Calculated properties

When MgGa5 (#189) is calculated with SevenNet-0 (machine-learned potential), the frequency of the lowest Γ-point optical mode (negative values denote imaginary frequencies) is 36.09 cm^-1.
We ran r²SCAN+U+rVV10 on K2NiCl6 (#225) and found that its E_hull is 72 meV atom⁻¹ and its density is 2.75 g cm⁻³.
When KCu4Sb2 (R-3m) is calculated with r2SCAN, the magnitude of the Sb quadrupole coupling constant is 81.3 MHz and the highest ν_NQR(Sb) is 24.4 MHz.
When Ti10MnSb5 (I422) is calculated with r2SCAN, the orbital-resolved DOS at EF for Ti 3d (eV⁻¹ per Ti atom) is 0.97, the orbital-resolved DOS at EF for Mn 3d (eV⁻¹ per Mn atom) is 0.65, the orbital-resolved DOS at EF for Sb 5s (eV⁻¹ per Sb atom) is 0.008 and the orbital-resolved DOS at EF for Sb 5p (eV⁻¹ per Sb atom) is 0.064.
We ran r²SCAN+rVV10 on Cs3WS4 (#62) and found that its E_hull is 0.0 meV atom⁻¹, its crystal binding energy relative to isolated atoms is 4.10 eV atom⁻¹, its density is 4.27 g cm⁻³ and its formation energy with SOC is -1.217 eV atom⁻¹.
When Ca2AgScTe4 (#10) is calculated with r²SCAN+rVV10, the electron effective mass along the b axis is 0.30 m0, the electron effective mass along [101] is 0.39 m0 and the electron effective mass along [10−1] is 25 m0.
When the (110) surface plane of MgNi2H3 (#64) (4.0-Å-thick slab) is calculated with PBEsol, the DOS within ~0.2 eV of EF is 0.308 states/eV per atom.
We ran PBEsol on the (111) surface of Ca6Sn2O (Fm-3m) (11.2 Å film) and found that its work function Φ is 3.37 eV.
We ran optB88-vdW on TaMo3Ru10Co2 (#139) (external pressure of 10 GPa) and found that its DOS within ~0.4 eV of EF is 0.967 states/eV per atom.
We ran r2SCAN on Fe6PdCuAl8 (#123) and found that its V/N is 13.0 Å³ per atom.
When the (010) surface plane of BaAl4O7 (#62) (terminated by BaO over Al, from the bulk band edges) is calculated with HSE06, the conduction band minimum below the vacuum level is 0.78 eV.
We ran r2SCAN on the random-alloy phase of YMgAl0.762In0.238 (#189) and found that its heat of mixing is 1.3 meV atom⁻¹, its interaction parameter of mixing Ω_mix is 0.022 eV per shared site, its density is 3.70 g cm⁻³ and its departure of the cell volume from Vegard's law (positive if larger) is 0.0 %.
When Y4Ni3Pt (#6) is calculated with r2SCAN, the resistivity × MFP, worst axis is 25.5 ×10⁻¹⁶ Ω m².
We ran r²SCANh on NaTlTa2O6 (#62) and found that its E_form is -2.64 eV atom⁻¹.
When CaLaMnFeO6 (Pc) is calculated with r²SCAN+U, the me* is 1.50 m0.
When the (100) surface plane of FeRh2Pt (#119) (7.6-Å-thick slab) is calculated with vdW-DF2, the net spin moment is 0.98 μ_B/atom.
When K2Pr2IrO7 (#167) is calculated with r2SCAN, the absolute local spin moment on Ir with SOC included and 4f moments omitted is 1.11 μB.
When WCo2Ir (#40) is calculated with r2SCAN, the largest on-site spin moment (sphere-integrated) is 1.36 μB and the energy of the lowest competing magnetic order relative to the lowest altermagnetic order is -58 meV per magnetic atom.
When Ti2Nb2MoNi (#99) is calculated with PBEsol (remark: without LO-TO splitting), the highest Γ-point phonon frequency is 279 cm^-1.
We ran r²SCAN+rVV10 shifted to the HSE06 gap on C10H11Cl2NO2 (#7) and found that its refractive index along the b axis at 589 nm is 1.68, its refractive index at 589 nm normal to the ab plane is 1.85 and its refractive index na at 589 nm is 1.90.
When Hf6VAs2 (#189) is calculated with r2SCAN, the modulus of rigidity is 55.5 GPa, the modulus of elasticity in tension is 146 GPa, the ν is 0.32, the density is 12.2 g cm⁻³, the bulk modulus under hydrostatic loading is 132 GPa and the universal anisotropic index is 1.1.
Experiment gives SiO2 (crII) a formation enthalpy of -910.7 kJ/mol (298.15 K). When SiO2 (Imma) is calculated with r2SCAN, the E_form is -3.00 eV atom⁻¹.
When the (010) surface plane of Pd2AsTe (#14) (9.7-Å-thick slab) is calculated with HSE06, the work function Φ is 5.04 eV.
When Cs2Na12S7 (P-3) is calculated with r2SCAN, the NN Na–S separation is 2.69 Å and the NN Cs–S separation is 3.61 Å.
When Ba4Ru3O10 (#64) is calculated with PBE, the isotropic modulus of rigidity is 39.6 GPa, the orientation-averaged Young's modulus is 105 GPa, the polycrystalline Poisson's ratio ν is 0.322, the C11 is 162 GPa, the C12 is 72.7 GPa and the C13 is 62.4 GPa.
When the hydrogen-vacancy pair (H_i–V_Mo) in 2H-molybdenum disulfide (#194) is calculated with r2SCAN (remark: v_Mo–H_i(-3) may not be converged), the Eb ((V_Mo–H_i)[-3] from V_Mo[-2] + H_i[-1], energy cost of separating the pair) is 1.79 eV.
We ran r2SCAN on Mn2CrSe3S (#8) (temperature: 300 K) and found that its percentage ratio of third-order to harmonic forces under classical thermal sampling is 21, its four-phonon percentage of the total scattering rate of heat-carrying phonons is 6 and its coherence contribution to lattice thermal conductivity in percent is 9.
When Pd6Ag3Te (P21/m) is calculated with r2SCAN, the density is 11.02 g cm⁻³, the energy above the convex hull of competing phases is 8 meV atom⁻¹, the crystal binding energy relative to isolated atoms is 3.70 eV atom⁻¹ and the electronic density of states at the Fermi level N(EF) is 0.40 per eV per atom.
When Si2H2Cl4 (#14) (external pressure of 3 GPa) is calculated with r2SCAN, the calculated Eg (direct) is 4.954 eV.
When Ag2GeTeS2 (#44) is calculated with r²SCAN + SOC (remark: The undoped crystal's own electrons and holes change the coefficient by 10 μV/K or more up to 10¹⁸ per cm³ at 600 K and up to 10¹⁹ at 900 K, and the second set's often at heavier doping and lower temperature too. Those values, of which some even have their sign reversed, hang on the gap, and on giving electrons and holes the same relaxation time. r2SCAN usually makes a gap too narrow. HSE06 gives these bands a gap of 0.97 eV), the relaxation-time-normalized electrical conductivity of the undoped crystal at 300 K is 0.00042 ×10¹⁸ per Ω m s, the relaxation-time-normalized electrical conductivity of the undoped crystal at 600 K is 0.070 ×10¹⁸ per Ω m s and the relaxation-time-normalized electrical conductivity of the undoped crystal at 900 K is 0.55 ×10¹⁸ per Ω m s.
We ran r²SCAN+rVV10 on Fm-3m Pt(100) on top of Pa-3 PdSb2(100) and found that its work of interfacial separation is 3.04 J/m^2, its minimum interfacial distance is 2.56 Å and its Φ(film) − Φ(substrate) is 1.11 eV.
When C24H40O2 (#2) is calculated with r²SCAN+rVV10, the Pugh ratio (K/G) is 1.90, the longitudinal sound velocity is 4.14 km s⁻¹, the vt is 2.30 km s⁻¹, the mean sound speed is 2.56 km s⁻¹, the θD is 387 K and the minimum lattice thermal conductivity κ_min is 1.3 W m⁻¹ K⁻¹.